Simulation summary

When LaBS₃ in Pna2₁, No. 33 (at 300 K) is calculated with DFT-r2SCAN, the third- to second-order force ratio F3/F2 in percent at classical thermal displacements is 17, the percentage contribution of four-phonon processes to the scattering of heat-carrying phonons is 6 and the percentage of lattice thermal conductivity from wave-like tunnelling is 11.
When NiCo₅S₈ in F4̄3m, No. 216 (at 300 K) is calculated with DFT-r2SCAN, the third- to second-order force ratio F3/F2 in percent at classical thermal displacements is 17, the percentage contribution of four-phonon processes to the scattering of heat-carrying phonons is 3 and the percentage of lattice thermal conductivity from wave-like tunnelling is 1.
When CuGeO₃ in P2₁/c, No. 14 (at 600 K) is calculated with DFT-r2SCAN, the third- to second-order force ratio F3/F2 in percent at classical thermal displacements is 20, the percentage contribution of four-phonon processes to the scattering of heat-carrying phonons is 9 and the percentage of lattice thermal conductivity from wave-like tunnelling is 12.
We ran DFT-r2SCAN on Ba2CuTeO6 in I4/mmm (at 600 K) and found that its third- to second-order force ratio F3/F2 in percent at classical thermal displacements is 25, its percentage contribution of four-phonon processes to the scattering of heat-carrying phonons is 24 and its percentage of lattice thermal conductivity from wave-like tunnelling is 21.
We ran DFT-r2SCAN on ScIn(BO₃)₂ in R3̄, No. 148 (at 300 K) and found that its third- to second-order force ratio F3/F2 in percent at classical thermal displacements is 13, its percentage contribution of four-phonon processes to the scattering of heat-carrying phonons is 3 and its percentage of lattice thermal conductivity from wave-like tunnelling is 2.
We ran DFT-r2SCAN on Ca5Al2P6 in Pbam (at 300 K) and found that its third- to second-order force ratio F3/F2 in percent at classical thermal displacements is 18, its percentage contribution of four-phonon processes to the scattering of heat-carrying phonons is 5 and its percentage of lattice thermal conductivity from wave-like tunnelling is 8.
When La(CN2)Cl in P21/m (at 600 K) is calculated with DFT-r2SCAN, the third- to second-order force ratio F3/F2 in percent at classical thermal displacements is 21, the percentage contribution of four-phonon processes to the scattering of heat-carrying phonons is 13 and the percentage of lattice thermal conductivity from wave-like tunnelling is 17.
We ran r²SCAN+rVV10 on WMo3Te2Se2S4 in P3m1 (at 300 K) and found that its third- to second-order force ratio F3/F2 in percent at classical thermal displacements is 12, its percentage contribution of four-phonon processes to the scattering of heat-carrying phonons is 3 and its percentage of lattice thermal conductivity from wave-like tunnelling is 0.00.
When ordered Mg₀.₅Zn₀.₅Te in I4̄2d, No. 122 (at 300 K) is calculated with r²SCAN+rVV10, the third- to second-order force ratio F3/F2 in percent at classical thermal displacements is 22, the percentage contribution of four-phonon processes to the scattering of heat-carrying phonons is 20 and the percentage of lattice thermal conductivity from wave-like tunnelling is 1.
When CrGeSe₃ in R3̄, No. 148 (at 600 K) is calculated with r²SCAN+rVV10, the third- to second-order force ratio F3/F2 in percent at classical thermal displacements is 23, the percentage contribution of four-phonon processes to the scattering of heat-carrying phonons is 7 and the percentage of lattice thermal conductivity from wave-like tunnelling is 2.
We ran r²SCAN+U on YCrWO6 in Pna21 (at 600 K) and found that its third- to second-order force ratio F3/F2 in percent at classical thermal displacements is 19, its percentage contribution of four-phonon processes to the scattering of heat-carrying phonons is 5 and its percentage of lattice thermal conductivity from wave-like tunnelling is 16.
When ordered SrSe₀.₈S₀.₂ in I4/mmm, No. 139 (at 300 K) is calculated with r²SCAN+rVV10, the third- to second-order force ratio F3/F2 in percent at classical thermal displacements is 17, the percentage contribution of four-phonon processes to the scattering of heat-carrying phonons is 13 and the percentage of lattice thermal conductivity from wave-like tunnelling is 3.